| formula | space group | functional | remark | result |
|---|---|---|---|---|
| tetragonal Cr2F6K | I-4m2 | r2SCAN+U+rVV10 | - | magnetic moment 0.00 μB/formula unit |
| monoclinic AlGaNd2O6 | P21/c | r2SCAN | 4f moments left out | total magnetic moment 0.00 μB per formula unit |